Calculated properties

DFT (LDA) gives hexagonal Zr2PbO3 [P-6m2] a volume of the conventional unit cell (Z = 1) of 83.40 Å³ and a volume per atom of 13.90 Å³. rev-vdW-DF2 predicts that SnGe4STe4 [R3m] has a volume of the conventional unit cell (hexagonal axes) of 812.2 Å³ and a number of formula units Z of 3. DFT-r2SCAN gives LaMn2Si2 [I4/mmm] a volume of the conventional unit cell (Z = 2) of 184.9 Å³ and a volume per atom of 18.49 Å³. DFT-HSE06 gives monoclinic TlBaO2Br [C2/m] a volume of the conventional unit cell of 509.4 Å³ and a number of formula units Z of 4. DFT-PBE predicts that rhombohedral AuSbO2 [R-3m] has a volume of the conventional unit cell (hexagonal axes) of 212.9 Å³ and a number of atoms in the cell of 12. DFT (LDA) gives tetragonal CrCo4Al3 [P4/mmm] a volume of the conventional unit cell (Z = 1) of 87.20 Å³. DFT-PBEsol gives Zr5Si4 [R-3m] a volume of the conventional unit cell (hexagonal axes) of 530.0 Å³ and a number of formula units Z of 3. DFT-HSE06 gives tetragonal Al2GeS [I-42d] a volume of the conventional unit cell (16 atoms) of 351.6 Å³.